| Crystal | Symmetry | Method | Remark | Computed band gap [eV] |
|---|---|---|---|---|
| magnesium gallium tin nitride (MgGa₂SnN₄) | Pmm2 | DFT-LDA | - | 0.6 |
| AuCuF6 | R-3 | HSE06 hybrid DFT | doubtful | 0.6 |
| (UO2)2(C2O4)(OH)2·2H2O | P-1 | HSE06 hybrid DFT | - | 4.3 |
| C₁₃H₉ClO₄ | P2₁ | HSE06 hybrid DFT | - | 2.8 |